DFT results

Q: What does GGA-PBEsol give for La2Nb12W3O37 in C2/m, no. 12?
A: The heat of formation is -2.65 eV atom⁻¹.

Q: What does r2SCAN+U give for a random solid solution of CaV0.625Sn0.375O3 in Pnma, no. 62?
A: The heat of formation is -2.79 eV atom⁻¹.

Q: What does r²SCAN give for Nb2FeCo in R-3m, no. 166?
A: The heat of formation is -0.05 eV atom⁻¹.

Measurements on KClO3 (P21/m) find a formation enthalpy of -95.86 kcal/mol.
Task: estimate the PBE+D3 result for monoclinic KClO3 in P21/m.
Answer: heat of formation -0.82 eV atom⁻¹

Q: What does r²SCAN give for Hf5SnSb2 in I4/mcm, no. 140?
A: The heat of formation is -0.51 eV atom⁻¹.

Task: estimate the r²SCAN result for Sr6PbO8 in Fm-3m, no. 225.
Answer: heat of formation -2.63 eV atom⁻¹

Task: estimate the GGA-PBEsol result for PdP2 in C2/c, no. 15.
Answer: heat of formation -0.50 eV atom⁻¹

Task: estimate the OFR2 result for Ru3Ir in P63/mmc, no. 194.
Answer: heat of formation -0.05 eV atom⁻¹

Task: estimate the r2SCAN+rVV10 result for Ba3PbI2 in C2/c, no. 15.
Answer: heat of formation -1.44 eV atom⁻¹

Q: What does r²SCAN give for Y3Rh4 in R-3?
A: The heat of formation is -0.75 eV atom⁻¹.

Task: estimate the r²SCAN result for ZrCuAg in P-6m2, no. 187.
Answer: heat of formation -0.06 eV atom⁻¹

Task: estimate the r²SCAN result for CaLuNi2Al4 in Amm2, no. 38.
Answer: heat of formation -0.57 eV atom⁻¹

In experiments on AgI (ZnS type), the formation enthalpy is -61.9 kJ/mol, or -0.321 eV/atom.
Q: What does HSE06+D3 give for AgI in Pnma, no. 62?
A: The heat of formation is -0.28 eV atom⁻¹.

Q: What does r2SCAN+rVV10 give for WBi3 in Pnma, no. 62?
A: The heat of formation is 0.38 eV atom⁻¹.

Q: What does r²SCAN give for LuPtP in P-6m2, no. 187?
A: The heat of formation is -1.42 eV atom⁻¹.

Q: What does RPA@r2SCAN give for TaVIr2 in P4/mmm, no. 123 (1/1 SL)?
A: The heat of formation is -0.59 eV atom⁻¹.

Q: What does AM05 give for NbAuGa in P63/mmc, no. 194?
A: The heat of formation is -0.24 eV atom⁻¹.

Q: What does r2SCAN+rVV10 give for GeP4Se8 in F-43m, no. 216?
A: The heat of formation is 0.01 eV atom⁻¹.

Task: estimate the r2SCAN+rVV10 result for K5IBr4 in I4/mmm, no. 139.
Answer: heat of formation -1.91 eV atom⁻¹

Task: estimate the GGA-PBEsol result for Ti4CoAu in P4/mmm, no. 123.
Answer: heat of formation -0.34 eV atom⁻¹

Task: estimate the r²SCAN result for Sc4Pt2AuZn in R-3m, no. 166.
Answer: heat of formation -0.98 eV atom⁻¹

Q: What does PET-MAD-S 1.6 (machine-learned potential) give for CuAu3Ag2In4Sn2 in Amm2, no. 38?
A: The heat of formation is -0.11 eV atom⁻¹.

Task: estimate the PET-MAD-S 1.6 (machine-learned potential) result for Sc4As3Se in Cmmm, no. 65.
Answer: heat of formation -1.70 eV atom⁻¹

Task: estimate the r²SCAN result for Ti6PtBi in Pm-3, no. 200.
Answer: heat of formation -0.42 eV atom⁻¹